At the PET-OMat-S (machine-learned potential) level, WGeSi₂O₈ in Pmmm, #47 shows a conventional cell volume of 115.8 Å³ and a number of atoms in the cell of 12.

According to r²SCAN, HfV4Mo in Cmmm has a unit cell volume of 180.7 Å³ and a number of atoms in the cell of 12.

According to r2SCAN+D4, vysotskite (PdS) in P42/m has a unit-cell volume of 280.0 Å³ and a number of formula units Z of 8.

At the GGA-PBEsol level, KO₄Br in I4₁/a, #88 shows a volume of the conventional unit cell (Z = 4) of 398.5 Å³ and a volume per atom of 16.61 Å³.

According to GGA-PBEsol, PtPdNi₂Si₂Ge₂ in Pm, #6 has a unit cell volume (Z = 1) of 111.5 Å³ and a volume per atom of 13.94 Å³.

At the PET-OMAD-S (machine-learned potential) level, CsCl-type PdCu shows a unit-cell volume of 25.97 Å³, a number of formula units Z of 1 and a volume per atom of 12.98 Å³.

At the r²SCAN level, SrPdSi in P6₃/mmc, #194 shows a volume of the unit cell of 141.7 Å³ and a number of formula units Z of 2.

At the r2SCAN+D4 level, NSF in P1, #1 shows a volume of the unit cell of 264.4 Å³, a number of atoms in the cell of 15 and a volume per atom of 17.63 Å³.